NaCdVO4 (Cmcm); DFT-r2SCAN; cell volume: 374.1 Å³; number of formula units Z: 4
Nb2Ni (I4/mcm); DFT-HSE06; unit cell volume (12 atoms): 185.0 Å³; volume per atom: 15.42 Å³
Fe₂Se₃O₉ (P1, triclinic); r2SCAN+U+rVV10; unit cell volume: 198.0 Å³; number of formula units Z: 1; volume per atom: 14.14 Å³
HgTa₃ (Pm-3m, cubic); DFT-PBE; unit cell volume (4 atoms): 73.99 Å³
TaAs (I4₁md, tetragonal); DFT-PBE; conventional cell volume (Z = 4): 142.2 Å³
SnPb₃S₄ (Pmn2₁, orthorhombic); DFT-PBEsol; volume of the unit cell: 406.0 Å³; number of atoms in the cell: 16
NbZrHfTe₆ (P3m1, trigonal); rVV10; cell volume V: 270.3 Å³; number of formula units Z: 1
Ge₃Bi₂SeTe₅ (R3m, rhombohedral); vdW-DF3-opt1; unit cell volume (hexagonal axes, Z = 3): 957.4 Å³; volume per atom: 29.01 Å³